Task: estimate the r2SCAN result for InZnPdTi (F-43m).
Answer: energy above the convex hull 82 meV per atom, cohesive energy of the solid 3.54 eV/atom, DOS at the Fermi level 0.49 per eV per atom, band-structure Sommerfeld coefficient γ_band 4.60 mJ/(mol K²) and density 8.48 g/cm^3

Q: What does r2SCAN give for Ir12VHf3 (P4/mmm)?
A: The energy above the convex hull is 1 meV per atom, the cohesive energy of the solid is 7.60 eV/atom, the DOS at the Fermi level is 0.57 per eV per atom, the band-structure Sommerfeld coefficient γ_band is 21.6 mJ/(mol K²), the density is 20.09 g/cm^3 and the formation energy per atom including spin-orbit coupling is -0.768 eV/atom.

Task: estimate the r2SCAN result for AlNiSc (P-62m).
Answer: energy above the convex hull 10 meV per atom, cohesive energy of the solid 4.73 eV/atom, DOS at the Fermi level 0.78 per eV per atom, band-structure Sommerfeld coefficient γ_band 5.49 mJ/(mol K²) and density 4.60 g/cm^3

Task: estimate the r2SCAN result for SnPd14V (P4/mmm).
Answer: energy above the convex hull 31 meV per atom, cohesive energy of the solid 4.28 eV/atom, DOS at the Fermi level 1.05 per eV per atom, band-structure Sommerfeld coefficient γ_band 39.5 mJ/(mol K²), density 11.42 g/cm^3 and formation energy per atom including spin-orbit coupling -0.200 eV/atom

Task: estimate the r2SCAN result for Pt5Zn2Sn (Pbam).
Answer: energy above the convex hull 18 meV per atom, cohesive energy of the solid 4.82 eV/atom, DOS at the Fermi level 0.18 per eV per atom, band-structure Sommerfeld coefficient γ_band 3.36 mJ/(mol K²), density 16.48 g/cm^3 and formation energy per atom including spin-orbit coupling -0.456 eV/atom

Task: estimate the r2SCAN result for Al2Ba3Si3 (Cmcm).
Answer: energy above the convex hull 54 meV per atom, cohesive energy of the solid 3.84 eV/atom, DOS at the Fermi level 0.20 per eV per atom, band-structure Sommerfeld coefficient γ_band 3.68 mJ/(mol K²) and density 4.04 g/cm^3

Task: estimate the r2SCAN result for Sn2Ni (Cmce).
Answer: energy above the convex hull 48 meV per atom, cohesive energy of the solid 3.82 eV/atom, DOS at the Fermi level 0.39 per eV per atom, band-structure Sommerfeld coefficient γ_band 2.76 mJ/(mol K²), density 8.42 g/cm^3 and formation energy per atom including spin-orbit coupling -0.087 eV/atom

Task: estimate the r2SCAN result for Hg3Li5 (Cmmm).
Answer: energy above the convex hull 6 meV per atom, cohesive energy of the solid 1.49 eV/atom, DOS at the Fermi level 0.34 per eV per atom, band-structure Sommerfeld coefficient γ_band 6.48 mJ/(mol K²), density 7.57 g/cm^3 and formation energy per atom including spin-orbit coupling -0.373 eV/atom

Task: estimate the r2SCAN result for Ti4N3 (C2/m).
Answer: energy above the convex hull 80 meV per atom, cohesive energy of the solid 6.42 eV/atom, DOS at the Fermi level 0.38 per eV per atom, band-structure Sommerfeld coefficient γ_band 6.16 mJ/(mol K²) and density 5.16 g/cm^3

Q: What does r2SCAN give for Sc2Se (P63/mmc)?
A: The energy above the convex hull is 68 meV per atom, the cohesive energy of the solid is 4.68 eV/atom, the DOS at the Fermi level is 0.72 per eV per atom, the band-structure Sommerfeld coefficient γ_band is 5.07 mJ/(mol K²) and the density is 4.14 g/cm^3.

Q: What does r²SCAN+rVV10 give for UPaRb2Se4 (P2/m)?
A: The energy above the convex hull is 15 meV per atom, the cohesive energy of the solid is 4.75 eV/atom, the DOS at the Fermi level is 0.35 per eV per atom, the band-structure Sommerfeld coefficient γ_band is 6.56 mJ/(mol K²), the density is 6.42 g/cm^3 and the formation energy per atom including spin-orbit coupling is -1.565 eV/atom.

Task: estimate the r²SCAN+rVV10 result for TlNaTe2 (P-6m2).
Answer: energy above the convex hull 57 meV per atom, cohesive energy of the solid 2.64 eV/atom, DOS at the Fermi level 0.013 per eV per atom, band-structure Sommerfeld coefficient γ_band 0.12 mJ/(mol K²), density 5.72 g/cm^3 and formation energy per atom including spin-orbit coupling -0.485 eV/atom

Q: What does r²SCAN+rVV10 give for DyY2In3Te6 (C2/m) (remark: 4f levels left out)?
A: The energy above the convex hull is 19 meV per atom, the DOS at the Fermi level is 0.015 per eV per atom, the band-structure Sommerfeld coefficient γ_band is 0.4 mJ/(mol K²), the density is 6.05 g/cm^3 and the formation energy per atom including spin-orbit coupling is -1.127 eV/atom.

Task: estimate the r2SCAN result for CuTi2N (Cmcm).
Answer: energy above the convex hull 5 meV per atom, cohesive energy of the solid 5.61 eV/atom, DOS at the Fermi level 0.45 per eV per atom, band-structure Sommerfeld coefficient γ_band 4.24 mJ/(mol K²) and density 5.99 g/cm^3

Task: estimate the r2SCAN result for YTaIr (Imma).
Answer: energy above the convex hull 95 meV per atom, cohesive energy of the solid 7.02 eV/atom, DOS at the Fermi level 0.66 per eV per atom, band-structure Sommerfeld coefficient γ_band 4.68 mJ/(mol K²), density 12.95 g/cm^3 and formation energy per atom including spin-orbit coupling -0.634 eV/atom

Task: estimate the r²SCAN+rVV10 result for Tm5Sb3 (P63/mcm).
Answer: energy above the convex hull 0.0 meV per atom, DOS at the Fermi level 0.67 per eV per atom, band-structure Sommerfeld coefficient γ_band 12.72 mJ/(mol K²), density 9.79 g/cm^3, total magnetization excluding 4f moments 0.74 μB per formula unit and formation energy per atom including spin-orbit coupling -1.041 eV/atom

Q: What does r2SCAN give for FeCrGe (P-3m1)?
A: The energy above the convex hull is 62 meV per atom, the cohesive energy of the solid is 3.99 eV/atom, the DOS at the Fermi level is 0.53 per eV per atom, the band-structure Sommerfeld coefficient γ_band is 3.75 mJ/(mol K²) and the density is 7.79 g/cm^3.

Task: estimate the r2SCAN result for Mn2TaTi3 (P4/mmm).
Answer: energy above the convex hull 50 meV per atom, cohesive energy of the solid 4.78 eV/atom, DOS at the Fermi level 0.90 per eV per atom, band-structure Sommerfeld coefficient γ_band 12.78 mJ/(mol K²), density 8.15 g/cm^3 and formation energy per atom including spin-orbit coupling -0.041 eV/atom

Q: What does r2SCAN give for SnAg9Mg2 (P4/mmm)?
A: The energy above the convex hull is 18 meV per atom, the cohesive energy of the solid is 2.78 eV/atom, the DOS at the Fermi level is 0.24 per eV per atom, the band-structure Sommerfeld coefficient γ_band is 6.8 mJ/(mol K²), the density is 8.80 g/cm^3 and the formation energy per atom including spin-orbit coupling is -0.069 eV/atom.

Q: What does r2SCAN give for Sn2Rh3Nb (Imma)?
A: The energy above the convex hull is 121 meV per atom, the cohesive energy of the solid is 5.30 eV/atom, the DOS at the Fermi level is 0.38 per eV per atom, the band-structure Sommerfeld coefficient γ_band is 5.40 mJ/(mol K²), the density is 10.77 g/cm^3 and the formation energy per atom including spin-orbit coupling is -0.413 eV/atom.

Q: What does r2SCAN give for RhRuMnHf (F-43m)?
A: The energy above the convex hull is 49 meV per atom, the cohesive energy of the solid is 5.96 eV/atom, the DOS at the Fermi level is 0.54 per eV per atom, the band-structure Sommerfeld coefficient γ_band is 5.08 mJ/(mol K²), the density is 11.71 g/cm^3 and the formation energy per atom including spin-orbit coupling is -0.631 eV/atom.

Task: estimate the r2SCAN result for Ni5FeP (P4/mmm).
Answer: energy above the convex hull 10 meV per atom, cohesive energy of the solid 4.77 eV/atom, DOS at the Fermi level 0.24 per eV per atom, band-structure Sommerfeld coefficient γ_band 3.99 mJ/(mol K²) and density 8.05 g/cm^3

Task: estimate the r2SCAN result for FeEr3Si3 (C2/m).
Answer: energy above the convex hull 3 meV per atom, DOS at the Fermi level 0.47 per eV per atom, band-structure Sommerfeld coefficient γ_band 7.70 mJ/(mol K²), density 7.88 g/cm^3 and total magnetization excluding 4f moments 0.00 μB per formula unit

Q: What does r2SCAN give for Pd5CoTi6 (C2/m)?
A: The energy above the convex hull is 47 meV per atom, the cohesive energy of the solid is 4.93 eV/atom, the DOS at the Fermi level is 0.89 per eV per atom, the band-structure Sommerfeld coefficient γ_band is 25.1 mJ/(mol K²) and the density is 7.99 g/cm^3.

Q: What does r2SCAN give for Zn5AuY2 (Cmcm)?
A: The energy above the convex hull is 17 meV per atom, the cohesive energy of the solid is 2.87 eV/atom, the DOS at the Fermi level is 0.48 per eV per atom, the band-structure Sommerfeld coefficient γ_band is 9.12 mJ/(mol K²), the density is 7.75 g/cm^3 and the formation energy per atom including spin-orbit coupling is -0.506 eV/atom.

Q: What does r²SCAN+rVV10 give for ZnRhBa2 (R3m)?
A: The energy above the convex hull is 0.0 meV per atom, the cohesive energy of the solid is 3.31 eV/atom, the DOS at the Fermi level is 0.74 per eV per atom, the band-structure Sommerfeld coefficient γ_band is 6.96 mJ/(mol K²) and the density is 5.19 g/cm^3.

Q: What does r2SCAN give for AlPd2Mg2 (C2/c)?
A: The energy above the convex hull is 95 meV per atom, the cohesive energy of the solid is 3.67 eV/atom, the DOS at the Fermi level is 0.28 per eV per atom, the band-structure Sommerfeld coefficient γ_band is 3.30 mJ/(mol K²) and the density is 5.50 g/cm^3.

Task: estimate the r2SCAN result for CoTi6Te2 (P-62m).
Answer: energy above the convex hull 26 meV per atom, cohesive energy of the solid 4.61 eV/atom, DOS at the Fermi level 0.77 per eV per atom, band-structure Sommerfeld coefficient γ_band 16.29 mJ/(mol K²), density 6.44 g/cm^3 and formation energy per atom including spin-orbit coupling -0.453 eV/atom

Q: What does r2SCAN give for Ti6CrIr5 (Cmmm)?
A: The energy above the convex hull is 18 meV per atom, the cohesive energy of the solid is 6.43 eV/atom, the DOS at the Fermi level is 0.60 per eV per atom, the band-structure Sommerfeld coefficient γ_band is 16.8 mJ/(mol K²), the density is 12.31 g/cm^3 and the formation energy per atom including spin-orbit coupling is -0.822 eV/atom.

Q: What does r2SCAN give for PdRu2La5 (I4/mcm)?
A: The energy above the convex hull is 44 meV per atom, the cohesive energy of the solid is 4.95 eV/atom, the DOS at the Fermi level is 0.68 per eV per atom, the band-structure Sommerfeld coefficient γ_band is 12.88 mJ/(mol K²) and the density is 7.72 g/cm^3.

Q: What does r2SCAN give for Rh4Mn3Zr (Im-3m)?
A: The energy above the convex hull is 0.0 meV per atom, the cohesive energy of the solid is 5.27 eV/atom, the DOS at the Fermi level is 0.45 per eV per atom, the band-structure Sommerfeld coefficient γ_band is 8.56 mJ/(mol K²) and the density is 9.28 g/cm^3.

Task: estimate the r2SCAN result for ZnAu6AgSr2 (C2/m).
Answer: energy above the convex hull 89 meV per atom, cohesive energy of the solid 3.32 eV/atom, DOS at the Fermi level 0.35 per eV per atom, band-structure Sommerfeld coefficient γ_band 8.4 mJ/(mol K²), density 10.79 g/cm^3 and formation energy per atom including spin-orbit coupling -0.470 eV/atom